Simulation summary

1. CrSb$_2$F [I4/mmm]: r²SCAN size of the spin moment per chromium atom with spin-orbit interaction included 3.57 μ_B
2. CoNi2IrAl4 [R-3m]: r²SCAN size of the spin moment per cobalt atom with spin-orbit interaction included 1.22 μ_B, size of the spin moment per nickel atom with spin-orbit interaction included 0.39 μ_B, total spin moment (SOC included) 1.97 μB per formula unit
3. Ti3WCo2 [P4/mmm]: r²SCAN size of the spin moment per cobalt atom with spin-orbit interaction included 1.35 μ_B, total spin moment (SOC included) 1.36 μB per formula unit
4. Yb6Cu16Al7 [Fm-3m]: r²SCAN size of the spin moment per ytterbium atom with spin-orbit interaction included 0.15 μ_B, total spin moment (SOC included) 0.34 μB per formula unit
5. AgCuPuO$_5$ [C2/c]: r²SCAN+U size of the spin moment per copper atom with spin-orbit interaction included 0.61 μ_B, size of the spin moment per plutonium atom with spin-orbit interaction included 1.08 μ_B
6. Sr$_2$NiPuO$_6$ [P2$_1$/c]: r²SCAN+U size of the spin moment per nickel atom with spin-orbit interaction included 1.61 μ_B, size of the spin moment per plutonium atom with spin-orbit interaction included 2.15 μ_B, total spin moment (SOC included) 3.90 μB per formula unit
7. K3Tl3RuO8 [C2/m]: r²SCAN size of the spin moment per ruthenium atom with spin-orbit interaction included 1.22 μ_B
8. GdSbAt$_6$ [C2]: r²SCAN+rVV10 size of the spin moment per gadolinium atom with spin-orbit interaction included 7.00 μ_B, total spin moment (SOC included) 6.99 μB per formula unit
9. Co$_2$Rh$_3$Pt$_3$ [Pmmm]: r²SCAN size of the spin moment per cobalt atom with spin-orbit interaction included 2.27 μ_B, size of the spin moment per rhodium atom with spin-orbit interaction included 0.58 μ_B, size of the spin moment per platinum atom with spin-orbit interaction included 0.20 μ_B, total spin moment (SOC included) 6.56 μB per formula unit
10. Sc$_4$SnSbN [Cmcm]: r²SCAN size of the spin moment per scandium atom with spin-orbit interaction included 0.22 μ_B, total spin moment (SOC included) 1.73 μB per formula unit
11. Cs$_3$CeTh$_2$Se$_6$ [C2/m]: r²SCAN+rVV10 size of the spin moment per cerium atom with spin-orbit interaction included 1.11 μ_B, total spin moment (SOC included) 1.62 μB per formula unit
12. Sc$_4$Bi$_3$ [I-43d]: r²SCAN+rVV10 size of the spin moment per scandium atom with spin-orbit interaction included 0.53 μ_B, total spin moment (SOC included) 3.07 μB per formula unit
13. CoIrGa$_2$ [Fm-3m]: r²SCAN size of the spin moment per cobalt atom with spin-orbit interaction included 1.22 μ_B
14. Tl$_2$Sc$_2$PaSe$_6$ [C2/m]: r²SCAN+rVV10 size of the spin moment per protactinium atom with spin-orbit interaction included 0.85 μ_B
15. Zr6MoTe2 [P-62m]: r²SCAN size of the spin moment per molybdenum atom with spin-orbit interaction included 0.23 μ_B, total spin moment (SOC included) 1.07 μB per formula unit
16. KPuIrO$_6$ [Imma]: r²SCAN+U size of the spin moment per plutonium atom with spin-orbit interaction included 2.08 μ_B, size of the spin moment per iridium atom with spin-orbit interaction included 0.46 μ_B, size of the spin moment per oxygen atom with spin-orbit interaction included 0.15 μ_B, total spin moment (SOC included) 0.85 μB per formula unit